Computed values

r²SCAN gives AlCu₂Ca₂ (Immm) an average Ca Bader charge of 1.32 e, an average Cu Bader charge of -1.29 e and an average Al Bader charge of -0.04 e.

r²SCAN predicts that Ni₄ZrHf₂As₄ (Pm) (T = 600 K) has a cubic force at classical thermal amplitudes (% of harmonic) of 23, a percentage contribution of four-phonon processes to the scattering of heat-carrying phonons of 7 and a percent of lattice heat conduction due to interband phonon tunneling of 10.

r²SCAN predicts that ZrSc₂ (R32) has an unscreened free-carrier plasma energy ħω_p of 2.35 eV, a smallest principal value of unscreened ħω_p of 2.22 eV, an energy of the lowest-lying plasmon of 8.04 eV, an opaque-surface solar absorptance α_sol of 43 %, a luminous transmittance of a 10 nm thick film of 21 % and a bandwidth of hyperbolic dispersion of 0.00 eV.

r²SCAN predicts that a (001) slab of Co₂Si (dicobalt silicide) (Pnma) (remark: on (001), next to Co) has an energy barrier for dissociating gaseous H₂O on the surface (r²SCAN) of 0.26 eV, a r²SCAN barrier height ΔE‡ for dissociating adsorbed H₂O of 0.85 eV, a TS energy for H₂O bond scission calculated with the r2SCAN meta-GGA of 0.261 eV and a r2SCAN dissociative adsorption energy of H₂O (adjacent fragments) of -0.68 eV.

r²SCAN+rVV10 with HSE06 band edges predicts that Br_Te in InGeTe₃ (R3̄) (under the most favorable growth conditions for the defect) has an E_f(q = +1, EF = E_VBM) of -0.21 eV and an E_f(q = -1, EF = E_VBM) of 1.80 eV.

r²SCAN predicts that Sr₃Se₃O₈Cl₂ (Pnma) has an E_form of -2.00 eV/atom.

r²SCAN+U predicts that CaGe₂VO₇ (C2) has an E_form of -2.35 eV/atom.

r²SCAN + spin-orbit coupling predicts that free carriers (electrons) in B20 RuGe (remark: The undoped crystal's own electrons and holes change the coefficient by 10 μV/K or more up to 10²⁰ per cm³ at 300 K, up to 10²¹ at 600 K and up to 10²¹ at 900 K, and the second set's often at heavier doping and lower temperature too. Those values hang on the gap, and on giving electrons and holes the same relaxation time. HSE06 gives these bands a gap of 0.52 eV) has a maximum PF/τ at room temperature of 44 ×10¹⁰ W/(m K² s), a maximum PF/τ at 600 K of 43 ×10¹⁰ W/(m K² s) and a maximum PF/τ at 900 K of 19 ×10¹⁰ W/(m K² s).

r²SCAN gives Zn₅Ni₆V (Cmmm) an unscreened free-carrier plasma energy ħω_p of 3.51 eV, a smallest principal value of unscreened ħω_p of 2.40 eV, an energy of the lowest-lying plasmon of 14.30 eV, a quasi-static Q_LSPR (−ε1/ε2) at 633 nm of 0.22, an opaque-surface solar absorptance α_sol of 38 % and a luminous transmittance of a 10 nm thick film of 18 %.

r²SCAN + spin-orbit coupling predicts that electrons in Al2Si2O7 (C2/c) has a thermopower at room temperature for a doping level of 1e+18 cm⁻³ of -388 μV K⁻¹, a thermopower at room temperature for a doping level of 1e+19 cm⁻³ of -198 μV K⁻¹ and a thermopower at room temperature for a doping level of 1e+20 cm⁻³ of -61 μV K⁻¹.

r²SCAN predicts that ScCuSeS (C2/m) has a Frohlich coupling strength for holes of 0.585, a hole polaron binding energy of 21 meV, a hole polaron effective mass of 0.45 m0 and an effective LO phonon energy ħω_LO of 36 meV.

r²SCAN predicts that Ga₃Pt₄PdSr₂ (P4̄m2) has a cell volume per atom of 19.5 A^3/atom.

r²SCAN predicts that Li4CuZnGa2 (P-4m2) has a number of 3d electrons per copper atom in filled states of 9.7, a Cu 3d-band center vs. EF (occupied states) of -3.04 eV, a number of 3d electrons per zinc atom in filled states of 10, a Zn 3d-band center vs. EF (occupied states) of -7.36 eV, a number of 4s electrons per gallium atom in filled states of 1.4 and a Ga 4s-band center vs. EF (occupied states) of -6.33 eV.

r²SCAN gives In₄Zr₅ (P6₃/mcm) an electronic density of states at the Fermi level N(EF) of 0.78 per eV per atom.

r²SCAN predicts that Ag3CuF6 (P21/c) has an electron effective mass m* of 5.70 m0.

r²SCAN shifted to the HSE06 gap predicts that KEuPO4 (Pnma) has a real part of the refractive index for E ∥ a at 589 nm of 1.72, a n (E ∥ b, λ = 589 nm) of 1.70 and a refractive index n in the crystallographic c direction at λ = 589 nm of 1.71.

r²SCAN predicts that InPt₂Sc₄ (P6₃/mmc) has an intensity reflection coefficient at 450 nm of 36 %, an intensity reflection coefficient at 550 nm of 42 %, an intensity reflection coefficient at 633 nm of 52 % and an intensity reflection coefficient at 650 nm of 54 %.

r²SCAN gives Zn₂RhHf (Pmmn) a resistivity × MFP, worst axis of 16.4 ×10⁻¹⁶ Ω m².

r²SCAN gives ThCaNa₂F₈ (I4̄m2) a main component Vzz of the EFG tensor at Ca of -0.185 ×10²¹ V/m², a (Vxx − Vyy)/Vzz at the Ca site of 0.00, an unsigned quadrupole coupling constant (QCC) of Ca of 0.183 MHz, a max. NQR freq. (Ca) of 0.039 MHz, a main component Vzz of the EFG tensor at Th of -4.45 ×10²¹ V/m² and a (Vxx − Vyy)/Vzz at the Th site of 0.00.

HSE06 + spin-orbit coupling gives holes in Mg(HSeO₃)₂ (magnesium hydrogen selenite) (P2₁/c) (remark: The holes are so heavy that they may hop rather than move in bands, which the calculation assumes) a thermopower at 900 K for a doping level of 1e+18 cm⁻³ of 824 μV K⁻¹, a thermopower at 900 K for a doping level of 1e+19 cm⁻³ of 626 μV K⁻¹, a thermopower at 900 K for a doping level of 1e+20 cm⁻³ of 427 μV K⁻¹ and a thermopower at 900 K for a doping level of 1e+21 cm⁻³ of 226 μV K⁻¹.

PBEsol gives TaFeF₆ (Fm3̄m) (uniaxially strained by +2% along [001]) a lowest optical phonon frequency at Γ (imaginary shown as negative) of 38.92 1/cm.

r²SCAN predicts that Rb₃KTe₂O₆ (P3̄m1) has an energy above hull (E_hull) of 3 meV/atom, a cohesive energy of 3.67 eV/atom, a ρ of 3.99 g/cm^3 and a formation energy per atom including spin-orbit coupling of -1.609 eV/atom.

r²SCAN+rVV10 predicts that NaMn(SCN)3·3H2O (P-3) has an unsigned quadrupole coupling constant (QCC) of N of 1.60 MHz, a max. NQR freq. (N) of 1.29 MHz, a main component Vzz of the EFG tensor at S of 20.8 ×10²¹ V/m², a (Vxx − Vyy)/Vzz at the S site of 0.15, an unsigned quadrupole coupling constant (QCC) of S of 34.9 MHz and a max. NQR freq. (S) of 17.5 MHz.

r²SCAN predicts that Zn₁₇Gd₂ (R3̄m) has an elastic modulus c11 of 179 GPa, an elastic modulus c12 of 58.1 GPa, an elastic modulus c13 of 45.2 GPa, an elastic modulus c33 of 191 GPa, an elastic modulus c44 of 60.6 GPa and an elastic modulus c14 of -2.5 GPa.